Task: estimate the DFT-r2SCAN result for Pd3Sb4Sr2Ti (P-4m2).
Answer: plasma energy 3.08 eV, RMS Fermi velocity 5.18 ×10⁵ m/s, ρ_0λ product 31.4 ×10⁻¹⁶ Ω m², minimum plasma frequency 0.26 eV, ω_p,max 3.76 eV and ρλ along the most favorable axis 21.0 ×10⁻¹⁶ Ω m²

Q: What does DFT-r2SCAN give for Nb5Fe4P4 (I4/m)?
A: The plasma energy is 1.77 eV, the RMS Fermi velocity is 1.90 ×10⁵ m/s, the ρ_0λ product is 32.3 ×10⁻¹⁶ Ω m², the minimum plasma frequency is 1.67 eV, the ω_p,max is 1.95 eV and the ρλ along the most favorable axis is 26.5 ×10⁻¹⁶ Ω m².

Q: What does DFT-r2SCAN give for Mo3V4W4 (C2/m)?
A: The plasma energy is 5.93 eV, the RMS Fermi velocity is 6.33 ×10⁵ m/s, the ρ_0λ product is 9.58 ×10⁻¹⁶ Ω m², the minimum plasma frequency is 5.25 eV, the ω_p,max is 6.90 eV and the ρλ along the most favorable axis is 7.35 ×10⁻¹⁶ Ω m².

Q: What does DFT-r2SCAN give for Mg3Pd7Si4 (C2/m)?
A: The plasma energy is 4.04 eV, the RMS Fermi velocity is 5.55 ×10⁵ m/s, the ρ_0λ product is 18.2 ×10⁻¹⁶ Ω m², the minimum plasma frequency is 3.92 eV, the ω_p,max is 4.23 eV and the ρλ along the most favorable axis is 17.1 ×10⁻¹⁶ Ω m².